First-principles data

1. MoPt (Pmma, #51): r2SCAN meta-GGA R(450 nm) 61 %, R(550 nm) 57 %, R(633 nm) 57 %, R(650 nm) 58 %
2. La2Si2O7 (P1, #1): r2SCAN+SOC r2SCAN+SOC band gap 4.99 eV
3. VCoSi (F-43m, #216): r2SCAN meta-GGA calculated direct band gap 1.38 eV
4. B2O3 (I213), (110) surface: r2SCAN meta-GGA γ_surf 0.2 J/m2; vs lab value: B2O3 (phase not stated): mean surface energy 0.096 J/m² (solid)